Calculated properties

* ZnBe3Te4 in P-43m, at 300 K: DFT-r2SCAN median MFP of heat-carrying phonons 140 nm, median v<sub>g</sub> (heat carriers) 2.2 km/s, τ<sub>median</sub> of heat-conducting phonons 52 ps
* Ca<sub>2</sub>Pt<sub>3</sub>O<sub>8</sub> in R-3m, no. 166, temperature: 300 K: DFT-r2SCAN median MFP of heat-carrying phonons 120 nm, median v<sub>g</sub> (heat carriers) 2.8 km/s, τ<sub>median</sub> of heat-conducting phonons 38 ps
* Ba2Cu2GaF12 in P-1, at 300 K: DFT-r2SCAN median MFP of heat-carrying phonons 12 nm, median v<sub>g</sub> (heat carriers) 2.2 km/s, τ<sub>median</sub> of heat-conducting phonons 5.2 ps
* RbErO2 in R-3m, at 600 K: DFT-r2SCAN median MFP of heat-carrying phonons 9.1 nm, median v<sub>g</sub> (heat carriers) 2.5 km/s, τ<sub>median</sub> of heat-conducting phonons 3.7 ps
* Ba<sub>3</sub>Ho<sub>2</sub>Cu<sub>2</sub>PtO<sub>10</sub> in C2/m, no. 12, temperature: 300 K: DFT-r2SCAN median MFP of heat-carrying phonons 39 nm, median v<sub>g</sub> (heat carriers) 2.4 km/s, τ<sub>median</sub> of heat-conducting phonons 13 ps
* YBi<sub>2</sub>InO<sub>6</sub> in P2<sub>1</sub>/c, no. 14, temperature: 600 K: DFT-r2SCAN median MFP of heat-carrying phonons 12 nm, median v<sub>g</sub> (heat carriers) 2.2 km/s, τ<sub>median</sub> of heat-conducting phonons 5.4 ps
* MnCoGe in P3m1, no. 156, temperature: 600 K: DFT-r2SCAN median MFP of heat-carrying phonons 5.0 nm, median v<sub>g</sub> (heat carriers) 2.7 km/s, τ<sub>median</sub> of heat-conducting phonons 1.7 ps
* MgInGaSe<sub>4</sub> in I-4, no. 82, temperature: 300 K: r2SCAN+rVV10 median MFP of heat-carrying phonons 78 nm, median v<sub>g</sub> (heat carriers) 1.9 km/s, τ<sub>median</sub> of heat-conducting phonons 37 ps
* Ba<sub>2</sub>NdSbO<sub>6</sub> in R-3, no. 148, temperature: 300 K: DFT-r2SCAN median MFP of heat-carrying phonons 1.7 nm, median v<sub>g</sub> (heat carriers) 1.9 km/s, τ<sub>median</sub> of heat-conducting phonons 0.93 ps
* Ba<sub>6</sub>IrP<sub>2</sub>Br<sub>3</sub> in C2/m, no. 12, temperature: 600 K: r2SCAN+rVV10 median MFP of heat-carrying phonons 9.1 nm, median v<sub>g</sub> (heat carriers) 1.5 km/s, τ<sub>median</sub> of heat-conducting phonons 5.8 ps
* NaNd<sub>2</sub>OsO<sub>6</sub> in P2<sub>1</sub>/c, no. 14, temperature: 300 K: DFT-r2SCAN median MFP of heat-carrying phonons 35 nm, median v<sub>g</sub> (heat carriers) 2.5 km/s, τ<sub>median</sub> of heat-conducting phonons 12 ps
* FeHfSbO<sub>6</sub> in P4<sub>2</sub>nm, no. 102, temperature: 300 K: r2SCAN+U median MFP of heat-carrying phonons 79 nm, median v<sub>g</sub> (heat carriers) 3.2 km/s, τ<sub>median</sub> of heat-conducting phonons 21 ps